Bi1 In2 Sb1 (P4mm, no. 99)
functional: PBE+D3(BJ)
unit-cell volume (4 atoms): 114.3 Å³
volume per atom: 28.57 Å³